First-principles data

When the P_As defect in Zr₃CAs in Cmcm, #63 (1 out of 6) is calculated with PBEsol, the density of states N(E) averaged over approximately EF ± 0.4 eV is 0.441 states/eV per atom.
When CsAl₃Se₈O₂₁ in P6̄2c, #190 is calculated with r²SCAN+SOC, the spin splitting of the valence band is 0.00 meV and the energy separation of the spin-split conduction bands is 0.00 meV.